[DFT-r2SCAN] Nd2Ta2O7Cl2 in #12: nearest neighbours (Ta–O) = 1.91 Å, nearest neighbours (Nd–O) = 2.41 Å, nearest neighbours (Nd–Cl) = 2.87 Å
[DFT-r2SCAN] NiWSe4 in #13, +1.5% uniaxial strain along [100]: density of states within about 0.4 eV of the Fermi level = 0.622 states/eV per atom, energy relative to the unstrained cell = 1.078 meV/atom, uniaxial stress, positive in tension = 1.230 GPa
[PET-MAD-S 1.6 (machine-learned potential)] 4H-zinc(II) sulfide in #186, +1% biaxial strain in the (11-20) plane: energy relative to the unstrained cell = 1.714 meV/atom, mean in-plane stress, positive in tension = 1.371 GPa
[DFT-r2SCAN] V5Al2 in #12, (001) facet, 13.2 Å film: density of states within about 0.2 eV of the Fermi level = 1.110 states/eV per atom